* a-SiYZrON (20.1 at.% Si, 9.1 at.% Y, 8.7 at.% Zr, 43.4 at.% O and 18.6 at.% N): r2SCAN+rVV10 (remark: a learned potential made the glass) mean Born charge (N) -2.54 e, mean Born charge (O) -2.15 e, mean Born charge (Si) 3.26 e, mean Born charge (Y) 3.81 e, mean Born charge (Zr) 4.60 e
* a-SiLaON (30.8 at.% Si, 8.7 at.% La, 32.1 at.% O and 28.4 at.% N): r2SCAN+rVV10 (remark: a learned potential made the glass) mean Born charge (La) 4.00 e, mean Born charge (N) -2.38 e, mean Born charge (O) -2.05 e, mean Born charge (Si) 3.19 e